crystal  space group  functional  result
Rb3TaTe2S2  Fmm2  r2SCAN+rVV10  volume of the conventional unit cell 1202 Å³; number of formula units Z 4; volume per atom 37.56 Å³
Sr(AsF6)2  I-42d  DFT-r2SCAN  volume of the conventional unit cell (60 atoms) 1039 Å³; volume per atom 17.31 Å³
Mo4ZrN4  I4/m  DFT-PBEsol  unit-cell volume 196.0 Å³; number of atoms in the cell 18
TaIr5  Cmmm  DFT-PBEsol  conventional cell volume (Z = 2) 173.7 Å³; volume per atom 14.48 Å³
Li6Os8Rh7  P-3m1  DFT-r2SCAN  cell volume V 288.3 Å³; number of formula units Z 1; volume per atom 13.73 Å³
BaSrZr2O6  Fm-3m  WC  unit cell volume 577.3 Å³; number of formula units Z 4
Ti3Mn5Al  C2/m  DFT-r2SCAN  conventional cell volume 518.0 Å³; number of formula units Z 4
MgHgO2  Pmmn  MACE-MPA-0 (machine-learned potential)  volume of the conventional unit cell (8 atoms) 105.2 Å³